First-principles data

At the TASK level, Hf$_{3}$TaN$_{4}$ (Pmm2, No. 25) (+2.25% uniaxial strain along [100], other dimensions held) shows an electronic density of states near the Fermi level (within about 0.2 eV) of 0.290 states/eV per atom.